AuLa2LiO2Te2 (P-4m2, tetragonal) by DFT-r2SCAN -> cell volume (Z = 1) 173.7 Å³, volume per atom 21.71 Å³